Calculated properties

Lu2O2(O2) in C2/m; GW (G0W0@r2SCAN); spectral weight of the quasiparticle peak at the VBM: 0.78; renormalisation factor Z at the conduction-band minimum: 0.81
orthorhombic TiF3 in Cmmm; GW (G0W0@r2SCAN); spectral weight of the quasiparticle peak at the VBM: 0.63; renormalisation factor Z at the conduction-band minimum: 0.67